First-principles data

Task: estimate the r2SCAN result for Ta2WCo9 [P4/mmm].
Answer: magnetic moment per atom 0.4 μB/atom